Simulation summary

Crystal; Symmetry; System; Method; Remark; Result; measured
scheelite-type BaMoO4; I41/a; -; GW (G0W0@r2SCAN); -; "computed least direct gap 6.61 eV; quasiparticle weight at valence top 0.76; quasiparticle weight at conduction bottom 0.80; computed band gap with spin-orbit coupling 6.60 eV; computed least direct gap with spin-orbit coupling 6.60 eV"; optical gap = 4.5 eV (scheelite, powder, ball-milled 5 h at 500 rpm, crystallite size 24 nm, UV-Vis absorption), optical gap = 4.3 eV (scheelite, powder, solid-state synthesis at 900 C, crystallite size 154 nm, UV-Vis absorption)
Sc2Ir5P2; #123; -; r²SCAN; -; formation energy -0.97 eV/atom; -
MgSnTeO6; P321; -; r²SCAN; -; "nearest neighbours (Te–O) 1.91 Å; nearest neighbours (Sn–O) 2.04 Å; nearest neighbours (Mg–O) 2.07 Å"; -
CsPmSnS3; P21/m; -; r2SCAN+rVV10; -; "hole mass (along b) 0.60 m_e; hole mass (along [101]) 2.4 m_e"; -
Co2Ti3Sb(PO4)6; #1; -; r2SCAN+U shifted to the HSE06 gap; -; "computed onset above band gap 0.05 eV; onset of direct absorption at 10 per μm 4.40 eV; direct absorption at 589 nm 0.53 per μm; efficiency of an ideal solar cell 0.5 μm thick by direct absorption 8.8 %"; -
FeSc2Al2O6N; P63mc; -; r2SCAN+U; -; magnetic moment 0.00 μB/atom; -
Ta2SiTe4; #14; -; HSE06; -; computed band gap 0.29 eV; -
AlSiS3; #162; -; r2SCAN+rVV10; -; magnetic moment 0.00 μB/atom; -
monoclinic Li2Co(SO4)2; -; -; r2SCAN+U; -; elastic constant (C46) 1.3 GPa; -
C6H10O6; C2; at 6 GPa; HSE06+D3; doubtful; electron effective mass 5.26 m_e; -
BaFe2TeO6; Cmc21; -; r²SCAN; -; "largest atomic moment 3.58 μB; magnetisation 0.00 T; lead of parallel spins over the best other order -290 meV per magnetic atom"; -
KMgP; #129; at 600 K; r²SCAN; -; "lattice thermal conductivity 2.2 W/(m K); isotopically pure lattice thermal conductivity 2.3 W/(m K); lattice thermal conductivity in 100 nm grains 1.9 W/(m K); lattice thermal diffusivity 1.4 mm²/s; isochoric heat capacity 1.63 MJ/(m³ K); heat capacity weighted anharmonic linewidth percent of frequency 3.3"; -